HSE run on AlGa2B2Sb5 (No. 160) finished: unit cell volume (hexagonal axes, 30 atoms) = 731.9 Å³
PET-MAD-S 1.6 (machine-learned potential) run on LuSbN2F2 (P-4m2) finished: cell volume V = 76.34 Å³, number of formula units Z = 1
r²SCAN+rVV10 run on intermetallic Cs8AuTl6In5 (No. 176) finished: volume of the conventional unit cell (Z = 2) = 1704 Å³
r²SCAN run on TiCu4GeSe6 (No. 8) finished: unit cell volume = 518.4 Å³, number of formula units Z = 2
GGA-PBEsol run on V10Pb3Si3 (vanadium lead silicide) (No. 189) finished: volume of the conventional unit cell = 243.5 Å³, number of formula units Z = 1
GGA-PBEsol run on D022 zirconium trialuminide (No. 139) finished: unit cell volume (Z = 2) = 138.3 Å³
r²SCAN-L run on Nb3Te (Pm-3n) finished: cell volume V = 147.2 Å³, number of atoms in the cell = 8
r²SCAN run on LiRh6B4 (lithium rhodium boride) (No. 187) finished: volume of the conventional unit cell = 119.6 Å³, number of atoms in the cell = 11
MACE-MPA-0 (machine-learned potential) run on BeCaSSe (P3m1) finished: unit-cell volume = 95.85 Å³, number of formula units Z = 1
r²SCAN+rVV10 run on Sr2GaNbO6 (strontium gallium niobium oxide) (No. 148) finished: unit-cell volume (hexagonal axes, Z = 3) = 364.8 Å³, volume per atom = 12.16 Å³
PET-OMAD-S+D3(BJ) (machine-learned potential) run on AlB5N6 (No. 189) finished: cell volume (12 atoms) = 110.6 Å³
r²SCAN run on Ba2YAgO4 (barium yttrium silver oxide) (No. 123) finished: unit cell volume (Z = 1) = 161.1 Å³
GGA-PBE run on intermetallic UPtAu4 (No. 216) finished: conventional cell volume (Z = 4) = 462.2 Å³
GGA-PBEsol run on CdSiSbAs (No. 24) finished: cell volume V = 426.6 Å³, number of formula units Z = 4
r²SCAN+rVV10 run on KGdO2 (potassium gadolinium oxide) (No. 166) finished: volume of the unit cell (hexagonal axes, Z = 3) = 196.8 Å³
GGA-PBE run on Cd3HgTe4 (cadmium mercury telluride) (No. 6) finished: unit cell volume = 288.9 Å³, number of atoms in the cell = 8, volume per atom = 36.11 Å³